Computed values

| crystal | symmetry | method | result |
|---|---|---|---|
| InPu3Rb3S8 | R-3m | r²SCAN+rVV10 | mean net atomic charge of Rb from Bader analysis 0.82 e; mean net atomic charge of In from Bader analysis 1.44 e; mean net atomic charge of Pu from Bader analysis 1.90 e; mean net atomic charge of S from Bader analysis -1.20 e |
| Ga16PdSe16Sr7Te16 | C2 | HSEsol | mass per unit volume 5.25 g/cm³; decomposition energy ΔE_d (compound minus competing phases) 43 meV per atom |